{"formula": "α-quartz-type BeF2", "xc": "r²SCAN", "vibrational entropy (50 K) [J/(mol K)]": 4.5, "vibrational entropy (100 K) [J/(mol K)]": 14.1, "vibrational entropy (200 K) [J/(mol K)]": 33.9, "vibrational entropy (298 K) [J/(mol K)]": 51.6, "vibrational entropy (600 K) [J/(mol K)]": 92.4, "vibrational entropy (1000 K) [J/(mol K)]": 127.5, "experimental value": "standard entropy = 53.35 J/(mol K) (quartz type, 298 K)"}